formula	space group	system	measured	theory	result
C15 GdPt2	-	-	-	GGA-PBEsol	electronic mean free path λ at T = 300 K weighted by contribution to the current 6.9 nm; current spin polarization (majority spin positive) 4 %
MoMn4Ir	F-43m, cubic	-	-	r²SCAN	400–700 nm absorption cross section per volume of a sphere in water in the small-particle limit 8.9 μm²/μm³; 700–1350 nm absorption cross section per volume of a sphere in water in the small-particle limit 2.6 μm²/μm³
substitutional N on the As or P site at the In0.5Ga0.5P/GaAs(001) heterointerface	-	areal density 1.56 × 10¹⁴ cm⁻²	-	HSE	relative energy (As site in bulk-like GaAs vs. main interface site) 0.20 eV; energy on the As site in the first atomic layer of GaAs relative to the main interface site 0.06 eV; E(P site, 2nd In0.5Ga0.5P atomic layer) − E(main interface site) 0.00 eV; relative energy (P site in bulk-like In0.5Ga0.5P vs. main interface site) 0.01 eV
LaIr4Zn	P-6m2, hexagonal	-	-	r²SCAN	bulk resistivity times mean free path along the axis where the product is largest 22.1 ×10⁻¹⁶ Ω m²
SnWO4 (stannous tungstate)	P21/c, monoclinic	-	SnWO4 (β, P213): band gap 2.7 eV (approximate)	r²SCAN	theoretical band gap E_g 2.46 eV
ScSbO3	C2/c, monoclinic	-	-	HSE	theoretical band gap E_g 4.12 eV
MgTi2O2(PO4)2 (10-1)	P21/c, monoclinic	top layer O, then O, O, a half-occupied layer of P, O, O and Ti, from the bulk band edges	-	HSE	surface electron affinity 5.45 eV
P21/c Ag2SiS3(001) on P42/mnm MgF2(100)	-	-	-	r2SCAN+rVV10	work of separation W_sep 0.27 J/m2; shortest nearest-neighbour distance across the interface 2.42 Å; interfacial dipole -0.17 eV
CaAg2SiSe4	I222	-	-	r2SCAN+rVV10 shifted to the HSE06 gap	static index of refraction (electronic only) 2.64; high-frequency dielectric constant 6.97; real refractive index (589 nm) 2.90; Δn (long-wavelength limit) 0.231; birefringence (λ = 589 nm) 0.346; optical absorption edge at 1 μm⁻¹ (direct transitions only) 2.28 eV
Ba2PdAg2	C2/m, monoclinic	-	-	r²SCAN	density of electronic states at ε_F 0.50 per eV per atom
YCuHfS4	Imma, orthorhombic	-	-	HSE06 + spin-orbit coupling	σ/τ at zero doping and T = 600 K 0.00022 ×10¹⁸ per Ω m s; σ/τ at zero doping and T = 900 K 0.010 ×10¹⁸ per Ω m s
Fe2NiGaN	P4/mmm	-	-	r²SCAN	shear modulus G 92.8 GPa; Young's modulus 237 GPa; lateral contraction ratio ν 0.28; crystal density 7.75 g/cm^3; incompressibility K 178 GPa; universal anisotropy index A^U 0.33
PbNiF6	R-3, rhombohedral	-	-	r2SCAN+U	net magnetization 0.00 μB per atom
Ta5Co	C2/m, monoclinic	-	-	r²SCAN	Ta 5d contribution to N(E_F) in states per eV per Ta atom 0.61; Co 3d contribution to N(E_F) in states per eV per Co atom 0.25
PtCoO2(0001) with a hexagonal Co(0001) overlayer	-	-	-	r2SCAN+rVV10	work of separation W_sep 5.75 J/m2; shortest nearest-neighbour distance across the interface 2.39 Å; work function of the film minus that of the substrate -0.0839 eV
Lu2OS2	P21/c	-	-	HSE	theoretical band gap E_g 3.81 eV